First-principles data

[SCAN] ScBN₂ (space group P3m1): cell volume V = 40.48 Å³, number of atoms in the cell = 4, volume per atom = 10.12 Å³
[optB88-vdW] rock-salt barium telluride: cell volume V (8 atoms) = 347.4 Å³, volume per atom = 43.43 Å³
[PET-MAD-S 1.6 (machine-learned potential)] SnGe (space group P6₃mc): cell volume V = 116.2 Å³, number of formula units Z = 2, volume per atom = 29.05 Å³
[PET-OMAD-S (machine-learned potential)] NbMn (space group Pm3̄m): cell volume V = 27.65 Å³, number of atoms in the cell = 2, volume per atom = 13.83 Å³
[DFT-r2SCAN] B-tantalum pentoxide: cell volume V (Z = 4) = 335.3 Å³, volume per atom = 11.98 Å³
[DFT-r2SCAN] Zn₂LuSbO₆ (space group R3): cell volume V (hexagonal axes) = 349.5 Å³, number of atoms in the cell = 30, volume per atom = 11.65 Å³
[DFT-PBE] Ni₄MgSc (space group R3̄m): cell volume V (hexagonal axes, Z = 6) = 486.7 Å³
[DFT-r2SCAN] In₂Au₁₅Ba₂ (space group R3̄m): cell volume V (hexagonal axes) = 1192 Å³, number of formula units Z = 3
[DFT-r2SCAN] Ti2Ni3Zn (space group P4/mmm): cell volume V = 76.92 Å³, number of atoms in the cell = 6
[DFT-PBEsol] NaMnP (space group P4/nmm): cell volume V = 96.54 Å³, number of atoms in the cell = 6, volume per atom = 16.09 Å³
[DFT (LDA)] GaInSeS (space group P3m1): cell volume V (8 atoms) = 195.3 Å³
[DFT-r2SCAN] SnCa₄Te₅ (space group P2₁/m): cell volume V (Z = 2) = 703.0 Å³
[MS-B86bl] Sc3TiRh2 (space group P4mm): cell volume V = 114.3 Å³, number of atoms in the cell = 6
[DFT (LDA)] ZnRh₂B₂ (space group I4/mmm): cell volume V = 105.1 Å³, number of formula units Z = 2
[r²SCAN+U] UNa₂Cs₃Cl₉ (space group P3̄m1): cell volume V = 485.5 Å³, number of atoms in the cell = 15
[bond-order (force field)] wurtzite zinc telluride: cell volume V (Z = 2) = 109.6 Å³, volume per atom = 27.41 Å³
[PET-OMat-S (machine-learned potential)] Cr4AgZnTe8 (space group F-43m): cell volume V = 1510 Å³, number of formula units Z = 4, volume per atom = 26.96 Å³
[BLYP] Mg2Ag3In3 (space group P-6m2): cell volume V = 182.8 Å³, number of formula units Z = 1
[DFT (LDA)] ScYO₂H₂ (space group P4̄m2): cell volume V (12 atoms) = 126.3 Å³
[r²SCAN+rVV10] InOs₂Ta (space group Fm3̄m): cell volume V (16 atoms) = 256.4 Å³, volume per atom = 16.03 Å³
[DFT-PBE] WHf₃O₈ (space group P4̄m2): cell volume V = 129.8 Å³, number of formula units Z = 1
[MACE-MPA-0 (machine-learned potential)] CaSr₃SO₃ (space group Pm3̄m): cell volume V (8 atoms) = 158.5 Å³, volume per atom = 19.82 Å³
[DFT-r2SCAN] AlInSe₂ (space group P1̄): cell volume V = 224.9 Å³, number of atoms in the cell = 8, volume per atom = 28.11 Å³
[DFT-HSE06] Ba₃Na₄P₄ (space group Immm): cell volume V (Z = 2) = 572.9 Å³, volume per atom = 26.04 Å³